Simulation summary

| Crystal | Symmetry | Method | Maximum magnitude of the atomic-sphere moment μ(Cr) [μ_B] | Maximum magnitude of the atomic-sphere moment μ(O) [μ_B] |
|---|---|---|---|---|
| Rb2NaCrOF5 | Fmm2, no. 42 | DFT-HSE06 | 1.69 | 0.20 |